orthorhombic CsNdZnTe<sub>3</sub> [Cmcm] was studied in r²SCAN+rVV10, where its vibrational entropy (50 K) equals 61.2 J/(mol K), its vibrational entropy (100 K) equals 136.8 J/(mol K), its vibrational entropy (200 K) equals 231.0 J/(mol K), its vibrational entropy (298 K) equals 289.2 J/(mol K), its vibrational entropy (600 K) equals 392.4 J/(mol K) and its vibrational entropy (1000 K) equals 468.6 J/(mol K). cubic Mn<sub>2</sub>Sb<sub>2</sub>O<sub>7</sub> [Fd-3m] was studied in r²SCAN+U, where its vibrational entropy (50 K) equals 16 J/(mol K), its vibrational entropy (100 K) equals 62 J/(mol K), its vibrational entropy (200 K) equals 154 J/(mol K), its vibrational entropy (298 K) equals 231 J/(mol K), its vibrational entropy (600 K) equals 395 J/(mol K) and its vibrational entropy (1000 K) equals 528 J/(mol K). rhombohedral Ag<sub>3</sub>BiTe<sub>3</sub> [R-3] was studied in r²SCAN+rVV10, where its vibrational entropy (50 K) equals 92.4 J/(mol K), its vibrational entropy (100 K) equals 186.2 J/(mol K), its vibrational entropy (200 K) equals 298.9 J/(mol K), its vibrational entropy (298 K) equals 366.8 J/(mol K), its vibrational entropy (600 K) equals 487.9 J/(mol K) and its vibrational entropy (1000 K) equals 576.8 J/(mol K). MgBeTe2 [Pmn21] was studied in r²SCAN+rVV10, where its vibrational entropy (50 K) equals 20.0 J/(mol K), its vibrational entropy (100 K) equals 49.2 J/(mol K), its vibrational entropy (200 K) equals 96.0 J/(mol K), its vibrational entropy (298 K) equals 129.6 J/(mol K), its vibrational entropy (600 K) equals 195.2 J/(mol K) and its vibrational entropy (1000 K) equals 245.2 J/(mol K).